Simulation summary

* hexagonal Y3PtAl3Si2 (space group P-62m): DFT-LDA cell volume V (9 atoms) 166.2 Å³
* tetragonal Co2ZnGa (space group I4/mmm): r²SCAN cell volume V (8 atoms) 93.92 Å³, volume per atom 11.74 Å³
* cubic Na3AuO (space group Pm-3m): BLYP+D3(BJ) cell volume V (5 atoms) 87.37 Å³, volume per atom 17.47 Å³
* hexagonal CsCaBi (space group P63/mmc): r2SCAN+rVV10 cell volume V (Z = 2) 279.0 Å³
* rhombohedral Cs3PS3 (space group R3m): SevenNet-l3i5 (machine-learned potential) cell volume V (hexagonal axes, 21 atoms) 789.4 Å³, volume per atom 37.59 Å³
* monoclinic ordered Ga0.25Al0.75P0.25Sb0.5As0.25 (space group Pm): PET-OMAD-S (machine-learned potential) cell volume V (8 atoms) 199.9 Å³
* cubic Ni2CoSi (space group F-43m): r²SCAN cell volume V 165.8 Å³, number of formula units Z 4
* NbW3 (space group Immm): r2SCAN+SOC cell volume V (16 atoms) 261.5 Å³
* CS2 (space group P-3m1): DFT-LDA cell volume V (Z = 1) 40.39 Å³
* wolframite indium niobate: HSE cell volume V (Z = 2) 144.1 Å³
* tetragonal BeCd2Hg2Se5 (space group I-4m2): GGA-PBEsol cell volume V 517.0 Å³, number of atoms in the cell 20, volume per atom 25.85 Å³
* orthorhombic Ba2Lu2CuAgS6 (space group Amm2): GGA-PBEsol cell volume V (Z = 2) 534.5 Å³, volume per atom 22.27 Å³
* Y8Al3AsO19 (space group P21): r²SCAN cell volume V 817.8 Å³, number of atoms in the cell 62, volume per atom 13.19 Å³
* rhombohedral BaNiSi2 (space group R3m): r²SCAN cell volume V (hexagonal axes, 12 atoms) 249.1 Å³
* monoclinic ordered Hf0.25Zr0.5Ti0.25O2 (space group P2/m): PET-OMat-S (machine-learned potential) cell volume V 148.6 Å³, number of atoms in the cell 12, volume per atom 12.38 Å³
* cubic PdSn2 (space group Fm-3m): r2SCAN-L cell volume V 277.4 Å³, number of atoms in the cell 12
* orthorhombic Cu2TiTe3 (space group C222): r2SCAN+rVV10 cell volume V 621.8 Å³, number of formula units Z 4
* tetragonal V2MnIr3 (space group P4/mmm): PET-OMat-S (machine-learned potential) cell volume V 84.71 Å³, number of atoms in the cell 6
* orthorhombic NbNiSi2 (space group Pnma): r²SCAN cell volume V (Z = 4) 229.0 Å³, volume per atom 14.31 Å³
* tetragonal CaAuMg3 (space group I4mm): HSE12+SOC cell volume V (Z = 2) 250.4 Å³
* rhombohedral HfZrSe4 (space group R-3m): MACE-MPA-0 (machine-learned potential) cell volume V (hexagonal axes) 395.9 Å³, number of formula units Z 3
* cubic SrNiSi (space group P213): r²SCAN cell volume V 248.5 Å³, number of formula units Z 4, volume per atom 20.71 Å³
* tetragonal Ni2IrPd (space group P4/mmm): r²SCAN cell volume V (4 atoms) 50.72 Å³, volume per atom 12.68 Å³
* tetragonal CuGaCrO4 (space group P4122): r2SCAN+U cell volume V (Z = 4) 285.6 Å³